Computed values

HSE06 gives C29H35NO6 (P1) a theoretical energy gap of 4.14 eV.
r2SCAN predicts that NiYb3 (Pnma) has a (ρλ)_max (worst transport axis) of 49.2 ×10⁻¹⁶ Ω m².
r2SCAN predicts that Ga2Te2S (Cc) has a theoretical energy gap of 1.71 eV.
r2SCAN+rVV10 predicts that C7H11NO3S (Cc) has a conduction-band effective mass at 5° from the a axis of 0.97 m₀, an electron effective mass along a direction 5° from the reciprocal axis c* of 2.0 m₀ and an electron effective mass along b of 3.1 m₀.